Simulation summary

When LaBi2O4Cl [P4/mmm] is calculated with rVV10, the unit-cell volume is 146.3 Å³, the number of atoms in the cell is 8 and the volume per atom is 18.29 Å³. When SrV2PdO8 [P-3] is calculated with DFT-HSE06, the unit cell volume is 166.1 Å³ and the number of atoms in the cell is 12. When HfTiO4 [P-421m] is calculated with DFT-PBEsol, the unit cell volume is 136.0 Å³ and the number of atoms in the cell is 12. When VNICl3 [P-1] is calculated with r2SCAN+D3(BJ), the cell volume is 312.0 Å³ and the number of formula units Z is 2.